Simulation summary

glassy S$_{81}$Ge$_{12}$As$_{7}$
functional: r2SCAN with HSE06's shift
remark: a learned potential made the glass
refractive index at a wavelength of 1550 nm: 2.126

glassy Se$_{83}$Sb$_{10}$Ge$_{7}$
functional: r2SCAN with HSE06's shift
remark: a learned potential made the glass
refractive index at a wavelength of 1550 nm: 2.786